Q: What does r²SCAN give for CdLiPO₄ (Pna2₁, no. 33) (remark: signs depend on the cell's orientation)?
A: The ions' part of the Pockels coefficient (r23) is -1.27 pm/V, the ions' part of the Pockels coefficient (r13) is -0.66 pm/V, the ions' part of the Pockels coefficient (r42) is -0.25 pm/V, the ions' part of the Pockels coefficient (r33) is -0.30 pm/V and the ions' part of the Pockels coefficient (r51) is -0.15 pm/V.

Task: estimate the r²SCAN result for CaSiTeO₆ (P312, no. 149) (remark: signs depend on the cell's orientation).
Answer: ions' part of the Pockels coefficient (r22) 0.26 pm/V and ions' part of the Pockels coefficient (r41) -0.02 pm/V

Task: estimate the r²SCAN result for LaZn2PN4 (I-42m) (remark: signs depend on the cell's orientation).
Answer: ions' part of the Pockels coefficient (r63) 1.06 pm/V and ions' part of the Pockels coefficient (r41) 0.44 pm/V

Q: What does r2SCAN and r2SCAN+rVV10 give for TeS (P1, no. 1) (remark: signs depend on the cell's orientation)?
A: The ions' part of the Pockels coefficient (r11) is -10.2 pm/V, the ions' part of the Pockels coefficient (r22) is 7.00 pm/V, the ions' part of the Pockels coefficient (r21) is 1.47 pm/V, the ions' part of the Pockels coefficient (r62) is 1.98 pm/V, the ions' part of the Pockels coefficient (r53) is -2.40 pm/V and the ions' part of the Pockels coefficient (r61) is 2.84 pm/V.

Task: estimate the r²SCAN result for VTaBaO₆ (P3, no. 143) (remark: signs depend on the cell's orientation).
Answer: ions' part of the Pockels coefficient (r51) 3.41 pm/V, ions' part of the Pockels coefficient (r22) 1.91 pm/V, ions' part of the Pockels coefficient (r11) -1.86 pm/V, ions' part of the Pockels coefficient (r13) 1.32 pm/V, ions' part of the Pockels coefficient (r33) 1.87 pm/V and ions' part of the Pockels coefficient (r41) -0.03 pm/V

Q: What does r2SCAN and r2SCAN+rVV10 give for GaInZnTe₄ (I4̄, no. 82) (remark: signs depend on the cell's orientation)?
A: The ions' part of the Pockels coefficient (r63) is -0.88 pm/V, the ions' part of the Pockels coefficient (r41) is 0.07 pm/V, the ions' part of the Pockels coefficient (r51) is 0.24 pm/V and the ions' part of the Pockels coefficient (r13) is 0.02 pm/V.